{"compound": "AlN (aluminium nitride)", "system": "substitutional zirconium on the aluminum site", "method": "HSE", "zero-phonon line (ZPL) for hole capture at q = 0 [eV]": 4.58, "Franck–Condon shift for hole capture at charge 0 [eV]": 0.78, "average phonon energy for hole capture in charge state 0 [meV]": 80, "lower-bound estimate of the Huang–Rhys parameter S for hole trapping in charge state 0": 9.7, "classical hole capture barrier (q = 0) [eV]": 4.63, "free-to-bound emission peak (radiative hole capture, initial q = 0) [eV]": 3.80}
{"compound": "ScVO4 (scandium orthovanadate)", "space_group": "Cmcm", "system": "interstitial scandium", "method": "r2SCAN with HSE06 band edges", "remark": "further charges may be stable", "zero-phonon line (ZPL) for hole capture at q = +2 [eV]": 2.99}
{"compound": "BaSrZn2O2Se2", "space_group": "P3m1", "system": "Se vacancy, site 1a at 0 0 0.7", "method": "r2SCAN with HSE06 band edges", "zero-phonon line (ZPL) for hole capture at q = 0 [eV]": 1.57, "Franck–Condon shift for hole capture at charge 0 [eV]": 1.18, "average phonon energy for hole capture in charge state 0 [meV]": 22, "lower-bound estimate of the Huang–Rhys parameter S for hole trapping in charge state 0": 53.1, "classical hole capture barrier (q = 0) [eV]": 0.03}
{"compound": "2H-carborundum", "system": "interstitial carbon", "method": "r2SCAN with HSE06 band edges", "ZPL (e⁻ capture at q = +1) [eV]": 1.68, "Franck–Condon shift for electron capture at charge +1 [eV]": 0.44, "mean phonon energy E_ph for capture of an electron by the +1 charge state [meV]": 117, "lower bound on the HR factor for electron capture at charge +1": 3.7, "classical energy barrier to non-radiative electron capture by the defect in charge state +1 [eV]": 0.89, "peak photon energy emitted if electron capture by the +1 charge state is radiative [eV]": 1.25}
{"compound": "ordered Mg0.5Hg0.5SiP2", "space_group": "I-4", "system": "substitutional terbium on the mercury site", "method": "r2SCAN with HSE06 band edges", "zero-phonon line (ZPL) for hole capture at q = 0 [eV]": 1.95, "Franck–Condon shift for hole capture at charge 0 [eV]": 0.19, "average phonon energy for hole capture in charge state 0 [meV]": 22, "classical hole capture barrier (q = 0) [eV]": 4.11, "free-to-bound emission peak (radiative hole capture, initial q = 0) [eV]": 1.76, "PL band width W(300 K) for hole capture by the 0 state [eV]": 0.24}
{"compound": "2H-tungsten(IV) sulfide", "system": "interstitial ruthenium", "method": "r2SCAN+rVV10 with HSE06 band edges", "zero-phonon line (ZPL) for hole capture at q = -1 [eV]": 0.82, "Franck–Condon shift for hole capture at charge -1 [eV]": 0.11, "average phonon energy for hole capture in charge state -1 [meV]": 43, "lower-bound estimate of the Huang–Rhys parameter S for hole trapping in charge state -1": 2.6, "classical hole capture barrier (q = -1) [eV]": 1.12, "free-to-bound emission peak (radiative hole capture, initial q = -1) [eV]": 0.71}
{"compound": "CdK2O2", "space_group": "Pbcn", "system": "substitutional lithium on the cadmium site", "method": "r2SCAN with HSE06 band edges", "ZPL (e⁻ capture at q = 0) [eV]": 1.12, "Franck–Condon shift for electron capture at charge 0 [eV]": 0.87, "mean phonon energy E_ph for capture of an electron by the 0 charge state [meV]": 45, "lower bound on the HR factor for electron capture at charge 0": 19.4, "classical energy barrier to non-radiative electron capture by the defect in charge state 0 [eV]": 0.02}
{"compound": "Tc3Se4I", "space_group": "P21/c", "system": "vacancy on the selenium sublattice, site 4e at 0.3 0.6 0.26", "method": "r2SCAN+rVV10 with HSE06 band edges", "ZPL (e⁻ capture at q = +1) [eV]": 1.16, "Franck–Condon shift for electron capture at charge +1 [eV]": 0.08, "peak photon energy emitted if electron capture by the +1 charge state is radiative [eV]": 1.07, "emission bandwidth at 300 K for electron capture by a center of charge +1 [eV]": 0.15}
{"compound": "gamma-tantalum oxide nitride", "system": "substitutional cobalt on the tantalum site, site 4i at 0.19 0 0.8", "method": "r2SCAN with HSE06 band edges", "ZPL (e⁻ capture at q = -1) [eV]": 1.85, "Franck–Condon shift for electron capture at charge -1 [eV]": 0.54, "mean phonon energy E_ph for capture of an electron by the -1 charge state [meV]": 78, "lower bound on the HR factor for electron capture at charge -1": 6.9, "classical energy barrier to non-radiative electron capture by the defect in charge state -1 [eV]": 0.79, "peak photon energy emitted if electron capture by the -1 charge state is radiative [eV]": 1.31}
{"compound": "DyNa3Cl6", "space_group": "P21/c", "system": "interstitial sodium", "method": "r2SCAN+rVV10 with HSE06 band edges", "remark": "further charges may be stable", "zero-phonon line (ZPL) for hole capture at q = 0 [eV]": 5.49, "Franck–Condon shift for hole capture at charge 0 [eV]": 1.04, "average phonon energy for hole capture in charge state 0 [meV]": 26, "lower-bound estimate of the Huang–Rhys parameter S for hole trapping in charge state 0": 40.1, "classical hole capture barrier (q = 0) [eV]": 4.76, "free-to-bound emission peak (radiative hole capture, initial q = 0) [eV]": 4.45}
{"compound": "SnTiO3", "space_group": "P21/m", "system": "interstitial titanium", "method": "r2SCAN+rVV10 with HSE06 band edges", "remark": "further charges may be stable", "zero-phonon line (ZPL) for hole capture at q = +2 [eV]": 1.68, "Franck–Condon shift for hole capture at charge +2 [eV]": 0.63, "average phonon energy for hole capture in charge state +2 [meV]": 69, "lower-bound estimate of the Huang–Rhys parameter S for hole trapping in charge state +2": 9.1, "classical hole capture barrier (q = +2) [eV]": 0.44, "free-to-bound emission peak (radiative hole capture, initial q = +2) [eV]": 1.05}
{"compound": "AlVO4 (aluminium orthovanadate)", "space_group": "C2/m", "system": "substitutional fluorine on the oxygen site, site 4i at 0.14 0 0.01", "method": "r2SCAN with HSE06 band edges", "remark": "further charges may be stable", "zero-phonon line (ZPL) for hole capture at q = 0 [eV]": 2.48, "Franck–Condon shift for hole capture at charge 0 [eV]": 0.60, "average phonon energy for hole capture in charge state 0 [meV]": 92, "lower-bound estimate of the Huang–Rhys parameter S for hole trapping in charge state 0": 6.6, "classical hole capture barrier (q = 0) [eV]": 1.46, "free-to-bound emission peak (radiative hole capture, initial q = 0) [eV]": 1.87}